Calculations on Mg4IrPdSi2 (P-6m2) with DFT (r2SCAN) yield a S11 + S12 at 0 K of 3.14 1/TPa, a compliance coefficient S13 (0 K) of -0.83 1/TPa and a compliance coefficient S33 (0 K) of 7.55 1/TPa.
With r2SCAN+rVV10, we obtain for Ga2TeS2 (I41md) a S11 + S12 at 0 K of 13.4 1/TPa, a compliance coefficient S13 (0 K) of -3.57 1/TPa and a compliance coefficient S33 (0 K) of 18.5 1/TPa.